First-principles data

## GaNbO₄ (C2/m), native Ga interstitial
r²SCAN with HSE06 band edges results
remark: further charges may be stable
zero-phonon line energy E_ZPL for capture of a hole by the defect with charge -1: 4.40 eV
relaxation energy for hole capture in charge state -1: 0.60 eV
average phonon energy for hole capture in charge state -1: 56 meV
lower bound on the electron–phonon coupling strength (Huang–Rhys S) for hole capture at defect charge -1: 10.6
classical NMP hole-capture barrier (initial charge state -1): 6.06 eV
PL peak position for radiative hole capture by the -1 charge state: 3.81 eV

## double perovskite La₂MgO₆Ti, Ti antisite on the Mg site
r²SCAN with HSE06 band edges results
zero-phonon line energy E_ZPL for capture of a hole by the defect with charge +1: 3.92 eV
relaxation energy for hole capture in charge state +1: 0.70 eV
average phonon energy for hole capture in charge state +1: 77 meV
lower bound on the electron–phonon coupling strength (Huang–Rhys S) for hole capture at defect charge +1: 9.0
classical NMP hole-capture barrier (initial charge state +1): 3.74 eV
PL peak position for radiative hole capture by the +1 charge state: 3.23 eV

## CuBSeS (Cc), F on S's site
r²SCAN with HSE06 band edges results
remark: further charges may be stable
zero-phonon line energy E_ZPL for capture of a hole by the defect with charge -1: 1.28 eV
relaxation energy for hole capture in charge state -1: 0.47 eV
PL peak position for radiative hole capture by the -1 charge state: 0.81 eV
300 K emission peak width (FWHM) for capture of a VBM hole by the -1 charge state: 0.38 eV

## Cd₂SSe₂Zn (Cmc2₁), Fe-for-Zn substitution
r²SCAN+rVV10 with HSE06 band edges results
0–0 transition energy for electron capture starting from charge state +1: 1.09 eV
structural relaxation energy after a defect of charge +1 captures an electron: 0.22 eV
⟨ħω⟩ (e⁻ capture, initial q = +1): 28 meV
lower bound on the Huang–Rhys factor S for electron capture in charge state +1: 7.9
classical barrier for electron capture by multiphonon emission at a center of charge +1: 0.86 eV
emission maximum assuming radiative electron capture by a center of charge +1: 0.87 eV

## AcCl3 (P63/m), Mg on Ac's site
r²SCAN+rVV10 with HSE06 band edges results
0–0 transition energy for electron capture starting from charge state 0: 4.48 eV
structural relaxation energy after a defect of charge 0 captures an electron: 1.69 eV
emission maximum assuming radiative electron capture by a center of charge 0: 2.79 eV
photoluminescence linewidth at room temperature for recombination of a conduction-band electron with the defect in charge state 0: 0.72 eV

## ferroelectric orthorhombic O₂Zr, Au-for-Zr substitution
r²SCAN with HSE06 band edges results
zero-phonon line energy E_ZPL for capture of a hole by the defect with charge -2: 2.98 eV
relaxation energy for hole capture in charge state -2: 1.00 eV
average phonon energy for hole capture in charge state -2: 60 meV
lower bound on the electron–phonon coupling strength (Huang–Rhys S) for hole capture at defect charge -2: 16.6
classical NMP hole-capture barrier (initial charge state -2): 0.98 eV
PL peak position for radiative hole capture by the -2 charge state: 1.98 eV

## ordered Hf₀.₅Zr₀.₅O₂ (P4̄m2), O vacancy defect, Wyckoff position 2g (0, 0.5, 0.2)
r²SCAN with HSE06 band edges results
remark: further charges may be stable
zero-phonon line energy E_ZPL for capture of a hole by the defect with charge 0: 4.53 eV
relaxation energy for hole capture in charge state 0: 1.17 eV
average phonon energy for hole capture in charge state 0: 47 meV
lower bound on the electron–phonon coupling strength (Huang–Rhys S) for hole capture at defect charge 0: 25.2
classical NMP hole-capture barrier (initial charge state 0): 2.39 eV
PL peak position for radiative hole capture by the 0 charge state: 3.35 eV

## AuFO (R3̄), Cl-for-O substitution
r²SCAN with HSE06 band edges results
remark: further charges may be stable
zero-phonon line energy E_ZPL for capture of a hole by the defect with charge 0: 2.13 eV
relaxation energy for hole capture in charge state 0: 0.27 eV
average phonon energy for hole capture in charge state 0: 45 meV
PL peak position for radiative hole capture by the 0 charge state: 1.86 eV

## Ba₃N₈O₆P₆ (P3̄), C-for-O substitution
r²SCAN with HSE06 band edges results
remark: further charges may be stable
0–0 transition energy for electron capture starting from charge state 0: 3.27 eV
structural relaxation energy after a defect of charge 0 captures an electron: 0.90 eV
⟨ħω⟩ (e⁻ capture, initial q = 0): 78 meV
lower bound on the Huang–Rhys factor S for electron capture in charge state 0: 11.5
classical barrier for electron capture by multiphonon emission at a center of charge 0: 1.58 eV
emission maximum assuming radiative electron capture by a center of charge 0: 2.38 eV

## β-Ba₂O₄Ti, native Ti interstitial
r²SCAN with HSE06 band edges results
0–0 transition energy for electron capture starting from charge state +4: 3.32 eV
structural relaxation energy after a defect of charge +4 captures an electron: 0.90 eV
⟨ħω⟩ (e⁻ capture, initial q = +4): 67 meV
lower bound on the Huang–Rhys factor S for electron capture in charge state +4: 13.4
classical barrier for electron capture by multiphonon emission at a center of charge +4: 1.64 eV
emission maximum assuming radiative electron capture by a center of charge +4: 2.43 eV

## luzonite-type In₀.₂₅Ga₀.₇₅N, C-for-N substitution
r²SCAN with HSE06 band edges results
zero-phonon line energy E_ZPL for capture of a hole by the defect with charge -1: 1.25 eV
relaxation energy for hole capture in charge state -1: 0.32 eV
average phonon energy for hole capture in charge state -1: 52 meV
lower bound on the electron–phonon coupling strength (Huang–Rhys S) for hole capture at defect charge -1: 6.1
classical NMP hole-capture barrier (initial charge state -1): 0.67 eV
PL peak position for radiative hole capture by the -1 charge state: 0.93 eV

## russellite Bi₂O₆W, Sn-for-Bi substitution, site at 0.02 0.08 0, multiplicity 4, Wyckoff letter a
r²SCAN with HSE06 band edges results
zero-phonon line energy E_ZPL for capture of a hole by the defect with charge -1: 2.21 eV
relaxation energy for hole capture in charge state -1: 1.02 eV
average phonon energy for hole capture in charge state -1: 48 meV
lower bound on the electron–phonon coupling strength (Huang–Rhys S) for hole capture at defect charge -1: 21.4
classical NMP hole-capture barrier (initial charge state -1): 0.35 eV
PL peak position for radiative hole capture by the -1 charge state: 1.19 eV